DFT results

trigonal Pd7CuAg4 (P-3m1); r2SCAN meta-GGA; energy above the ground-state hull: 18 meV/atom; energy of cohesion: 3.73 eV atom⁻¹; DOS at EF: 0.72 per eV per atom; bare Sommerfeld coefficient: 20.3 mJ/(mol K²); D_calc: 11.17 g/cm3
Fe3Co (Pmma); r2SCAN meta-GGA; energy above the ground-state hull: 27 meV/atom; energy of cohesion: 4.78 eV atom⁻¹; DOS at EF: 0.33 per eV per atom; bare Sommerfeld coefficient: 3.08 mJ/(mol K²); D_calc: 8.20 g/cm3